Simulation summary

Compound	System	Theory	Remark	Result
tetragonal Nb5Se4(110)/Ruddlesden-Popper Ba2ZrS4(001) stack	-	r²SCAN+rVV10 with HSE06 band edges	this method failed a lab check: a barrier's change between two metals on one substrate	electron barrier -0.21 eV; hole barrier 1.57 eV
GaN channel with an amorphous SiO0.44N1.04 dielectric	-	r²SCAN with hybrid band edges	a learned potential made the glass; this method failed a lab check: barrier for electrons	electron barrier 2.56 eV
Fm-3m HfN(100) on Pnnm CaBr2(100)	-	r²SCAN+rVV10 with HSE06 band edges	this method failed a lab check: a barrier's change between two metals on one substrate	electron barrier 1.18 eV; hole barrier 4.71 eV
cubic LuS(100)/tetragonal AlInAs2(001) [zincblende (100)] stack	-	r²SCAN+rVV10 with HSE06 band edges	this method failed a lab check: a barrier's change between two metals on one substrate	electron barrier 0.36 eV; hole barrier 1.03 eV
Sc3RuC4 contact on AlN(0001)	-	r²SCAN with HSE06 band edges	this method failed its lab check	electron barrier 2.54 eV; hole barrier 3.07 eV
ScSi contact on Si(111), with Y segregated at the interface	-	r²SCAN with HSE06 band edges	this method failed its lab check	electron barrier 0.40 eV; hole barrier 0.72 eV
cubic Nb3Pt(100)/tetragonal CaHI(001) stack	-	r²SCAN+rVV10 with HSE06 band edges	this method failed a lab check: a barrier's change between two metals on one substrate	electron barrier 0.68 eV; hole barrier 3.24 eV
Pd(111)–LiCl(001) interface	-	r²SCAN+rVV10 with HSE06 band edges	-	electron barrier 4.30 eV
tetragonal ZrH2(101)/monoclinic ScAl3N4(010) [wurtzite (11-20)] stack	-	r²SCAN+rVV10 with HSE06 band edges	this method failed a lab check: a barrier's change between two metals on one substrate	electron barrier 2.27 eV; hole barrier 2.77 eV
phosphorus replacing silicon at the interface between NiSi(212) and Si(001)	1.69×10¹⁴ per cm²	r2SCAN meta-GGA	a nearly equal site gives another shift; an idealized interface; this method failed its lab check	electron barrier 0.43 eV; hole barrier 0.35 eV
hexagonal Hf5Ge3(10-10)/zinc-blende BeTe(110) stack	-	r²SCAN+rVV10 with HSE06 band edges	this method failed a lab check: a barrier's change between two metals on one substrate	electron barrier 0.936 eV; hole barrier 1.45 eV
Ti(0001)–La2O3(0001) interface	-	r²SCAN+rVV10 with HSE06 band edges	-	electron barrier 0.94 eV
cubic TiW(111) [bcc (111)]/InSe(0001) (P63/mmc) stack	-	r²SCAN+rVV10 with HSE06 band edges	this method failed a lab check: a barrier's change between two metals on one substrate	electron barrier 0.70 eV; hole barrier 0.42 eV
YS on O-terminated diamond(001)	-	r²SCAN with HSE06 band edges	this method failed its lab check	electron barrier 4.70 eV; hole barrier 0.59 eV
Fm-3m TiC(100) on P-3m1 Mg3Sb2(10-11)	-	r²SCAN+rVV10 with HSE06 band edges	this method failed a lab check: a barrier's change between two metals on one substrate	electron barrier 0.637 eV; hole barrier -0.120 eV
Ir(001)–V2O5(001) interface	-	r²SCAN+rVV10 with HSE06 band edges	-	electron barrier 0.46 eV